## Ba2Pt6InAs in R-3m
r2SCAN results
maximum ρλ over the transport axes: 91.9 ×10⁻¹⁶ Ω m²

## orthorhombic Ir5Nb2Ti in No. 55
r2SCAN results
maximum ρλ over the transport axes: 23.4 ×10⁻¹⁶ Ω m²